1T-HfSe2 (P-3m1), electrons / PBEsol on HSE06 bands + SOC (remark: The power factor isn't converged with the carriers' mesh of wavevectors) / 300 K effective mass for conductivity in the a direction: 0.38 m_e / conductivity effective mass m*_σ along c (T = 300 K): 1.8 m_e
chalcopyrite MgSiAs2 (I-42d), holes / PBEsol on HSE06 bands + SOC / 300 K effective mass for conductivity in the a direction: 0.54 m_e / conductivity effective mass m*_σ along c (T = 300 K): 0.25 m_e
α-quartz SiO2 (P3221), holes / PBEsol on HSE06 bands + SOC (remark: At their thermal speed the carriers would travel less than 0.5 nm between collisions, so transport in bands, which the calculation assumes, doesn't hold) / 300 K effective mass for conductivity in the a direction: 9.1 m_e / conductivity effective mass m*_σ along c (T = 300 K): 2.3 m_e
Ga2Te5 (I4/m, tetragonal), holes / PBEsol on HSE06 bands + SOC (remark: The mobility isn't shown to be converged with the carriers' mesh of wavevectors) / 300 K effective mass for conductivity in the a direction: 0.34 m_e / conductivity effective mass m*_σ along c (T = 300 K): 1.9 m_e
PtS (P4_2/mmc, tetragonal), electrons / PBEsol on HSE06 bands + SOC (remark: Along at least one direction, the mobility isn't converged) / 300 K effective mass for conductivity in the a direction: 0.48 m_e / conductivity effective mass m*_σ along c (T = 300 K): 0.24 m_e